Calculated properties

Fm-3m InTe (100) deposited on Pca2_1 ZrO2 (110), coincidence cell 3; r2SCAN+rVV10 (remark: this method failed a lab check: work of separation); ideal work of separation: 0.766 J m⁻²
P63/mmc Ti2AlC(0001) on Pm-3m LaZn(111); r2SCAN+rVV10; ideal work of separation: 2.99 J m⁻²; shortest interatomic distance across the interface: 2.73 Å; contact potential: 1.38 eV
F-43m CdSe (110) deposited on P-4m2 InGaAs2 (100) [zincblende (110)]; r2SCAN+rVV10; ideal work of separation: 1.20 J m⁻²; shortest interatomic distance across the interface: 2.48 Å; interface dipole: -0.00304 eV
P4_2/nmc ZrO2 (100) deposited on Cm ScAl3N4 (010) [wurtzite (11-20)]; r2SCAN+rVV10; ideal work of separation: 2.10 J m⁻²; shortest interatomic distance across the interface: 1.76 Å; interface dipole: -0.81 eV
Pnma ZrPtGe (001) deposited on P6_3/mmc Zr (10-11); r2SCAN+rVV10; ideal work of separation: 3.95 J m⁻²; shortest interatomic distance across the interface: 2.61 Å; contact potential: 0.671 eV
Pbam PbZrO3 (100) deposited on Fm-3m RbCl (110); r2SCAN+rVV10; ideal work of separation: 0.50 J m⁻²; shortest interatomic distance across the interface: 2.67 Å; interface dipole: -0.12 eV
P6_422 TaSi2 (10-10) deposited on P4/nmm BiOCl (001); r2SCAN+rVV10 (remark: this method failed a lab check: work of separation); ideal work of separation: 0.88 J m⁻²
P-3m1 Ge2Sb2Te5 (0001) deposited on P-3m1 CaCd2As2 (0001); r2SCAN+rVV10; ideal work of separation: 0.50 J m⁻²; shortest interatomic distance across the interface: 2.99 Å; interface dipole: 0.46 eV
Cmc21 Sr2Nb2O7(010) on F-43m AlP(100), fit 2; r2SCAN+rVV10; ideal work of separation: 1.04 J m⁻²; shortest interatomic distance across the interface: 1.80 Å; interface dipole: -1.35 eV
P-3m1 La2O2Se (01-11) deposited on Fm-3m BaO (100); r2SCAN+rVV10; ideal work of separation: 0.694 J m⁻²; shortest interatomic distance across the interface: 2.37 Å; interface dipole: 1.25 eV
R-3m RbHoO2 (10-14) deposited on Ia-3 Lu2O3 (110); r2SCAN+rVV10; ideal work of separation: 1.43 J m⁻²; shortest interatomic distance across the interface: 2.17 Å; interface dipole: -1.44 eV
I4/mcm W5Si3 (100) deposited on 4H SiC (10-10); r2SCAN+rVV10 (remark: this method failed a lab check: work of separation); ideal work of separation: 2.59 J m⁻²
P21/c Pt5Se4(001) on P42/mnm MgF2(110); r2SCAN+rVV10 (remark: this method failed a lab check: work of separation); ideal work of separation: 0.36 J m⁻²
Pmmn Cu3Ge (100) deposited on R-3c Ni3C (01-12); r2SCAN+rVV10; ideal work of separation: 3.49 J m⁻²; shortest interatomic distance across the interface: 2.31 Å; contact potential: 0.30 eV
P6_3mc MoN (11-20) deposited on Fm-3m Au (111), coincidence cell 2; r2SCAN+rVV10; ideal work of separation: 2.25 J m⁻²; shortest interatomic distance across the interface: 2.53 Å; contact potential: -1.10 eV
Pnma CaTiO3 (010) deposited on I4/mmm CaO2 (001); r2SCAN+rVV10; ideal work of separation: 0.745 J m⁻²; shortest interatomic distance across the interface: 2.04 Å; interface dipole: 0.679 eV